DFT results

Ca$_4$SbTe$_2$Cl (I4/mmm) / hybrid DFT (HSE06) / cell volume (Z = 2): 502.2 Å³
Rh$_2$TiSn (I4/mmm) / DFT (r2SCAN) / cell volume (8 atoms): 124.1 Å³ / volume per atom: 15.51 Å³
ZrSnSi$_2$O$_8$ (Immm) / rigid-ion Morse (force field) / cell volume (24 atoms): 247.5 Å³
tetragonal bismuth oxyiodide (P4/nmm) / rev-vdW-DF2 / cell volume: 148.9 Å³ / number of formula units Z: 2
thoreaulite (Ta$_2$SnO$_6$) / PET-OMAD-S (machine-learned potential) / cell volume: 463.5 Å³ / number of formula units Z: 4
Na2LiLu3Rh3Sb3 (Imm2) / DFT (r2SCAN) / cell volume (24 atoms): 442.3 Å³ / volume per atom: 18.43 Å³
RhPb2 (I4/mcm) / SevenNet-l3i5 (machine-learned potential) / cell volume (12 atoms): 276.2 Å³
La$_2$PbO$_5$ (Pbam) / HISS / cell volume (16 atoms): 222.0 Å³
ordered Hf$_{0.75}$Zr$_{1.25}$Al (Cm) / r2SCAN+D3(BJ) / cell volume: 491.0 Å³ / number of atoms in the cell: 24
Li$_8$ICl$_7$ (Fm$\bar{3}$m) / DFT (PBEsol) / cell volume: 1129 Å³ / number of formula units Z: 4
AuCu$_2$Sn$_3$ (R$\bar{3}$) / DFT (PBEsol) / cell volume (hexagonal axes, 36 atoms): 709.0 Å³
Sc$_2$ZrN$_3$ (Immm) / HSE12s / cell volume (12 atoms): 136.8 Å³
KY(TeO$_3$)$_2$ (Pnma) / DFT (PBEsol) / cell volume (40 atoms): 682.8 Å³
Zr$_2$TiS$_3$Se$_3$ (R3) / rVV10 / cell volume (hexagonal axes): 632.2 Å³ / number of atoms in the cell: 27 / volume per atom: 23.42 Å³
O3-potassium chromite / DFT (PBE) / cell volume (hexagonal axes): 146.9 Å³ / number of formula units Z: 3
LiS (P63/mmc) / DFT (PBEsol) / cell volume: 126.5 Å³ / number of atoms in the cell: 8
TlBa$_6$Zr$_6$SbO$_{21}$ (R$\bar{3}$) / DFT (r2SCAN) / cell volume (hexagonal axes): 1535 Å³ / number of atoms in the cell: 105
Pt$_3$AuAl$_8$ (Pm$\bar{3}$m) / DFT (PBEsol) / cell volume: 208.0 Å³ / number of formula units Z: 1
Zr$_3$Pd$_4$Bi$_3$As (I222) / hybrid DFT (HSE06) / cell volume: 506.0 Å³ / number of formula units Z: 2
Li$_4$Mg$_3$Bi (Im$\bar{3}$m) / PET-OMat-S (machine-learned potential) / cell volume: 327.1 Å³ / number of atoms in the cell: 16
ScLu2TaO7 (Cmcm) / DFT (r2SCAN) / cell volume: 541.7 Å³ / number of formula units Z: 4
YTi$_2$N$_3$ (I4/mmm) / PET-OMAD-S (machine-learned potential) / cell volume (Z = 2): 132.1 Å³
RbTbSe2 (R-3m) / DFT (PBEsol) / cell volume (hexagonal axes): 357.4 Å³ / number of formula units Z: 3
Zn$_3$In$_2$S$_6$ (P3m1) / rev-vdW-DF2 / cell volume (Z = 1): 239.0 Å³